Simulation summary

InAlSb2 (I-42d) was studied in r2SCAN+rVV10, where its coefficient of thermal expansion (CTE) in the a direction at 300 K equals 5.3 ×10⁻⁶ K⁻¹, its linear thermal expansion coefficient αb at 300 K equals 5.3 ×10⁻⁶ K⁻¹ and its coefficient of thermal expansion (CTE) in the c direction at 300 K equals 4.3 ×10⁻⁶ K⁻¹.